formula  symmetry  method  result
Sm2Pt2In  P4/mbm, tetragonal  r2SCAN meta-GGA  conventional cell volume 229.4 Å³; number of atoms in the cell 10
rock-salt PbSe  Fm-3m  DFT (PBEsol)  conventional cell volume 226.3 Å³; number of formula units Z 4
Ba4LuRe2O12  R-3m, rhombohedral  r2SCAN meta-GGA  conventional cell volume (hexagonal axes) 819.7 Å³; number of formula units Z 3; volume per atom 14.38 Å³
Ga2Al2As3Sb  C2  GFN1-xTB (tight binding)  conventional cell volume 381.8 Å³; number of formula units Z 2
Ba3NdRu2O9  P6_3/m, hexagonal  r2SCAN meta-GGA  conventional cell volume 457.2 Å³; number of atoms in the cell 30
calcium monotelluride  P6_3/mmc, hexagonal  TM  conventional cell volume (Z = 2) 128.5 Å³
K2MnV2O7  P-42_1m, tetragonal  r2SCAN+U  conventional cell volume 409.4 Å³; number of atoms in the cell 24
Ca2SbI  P3m1, trigonal  DFT (PBEsol)  conventional cell volume (4 atoms) 151.0 Å³
Cs4CrPtF12  R-3m, rhombohedral  DFT (PBE)  conventional cell volume (hexagonal axes) 1180 Å³; number of atoms in the cell 54
manganous oxide  P4_2/mmc, tetragonal  SevenNet-l3i5 (machine-learned potential)  conventional cell volume (Z = 2) 54.92 Å³
LiCu3O2  R-3m, rhombohedral  DFT (PBEsol)  conventional cell volume (hexagonal axes, 18 atoms) 223.9 Å³
wurtzite indium monoarsenide  -  r2SCAN meta-GGA  conventional cell volume (Z = 2) 114.0 Å³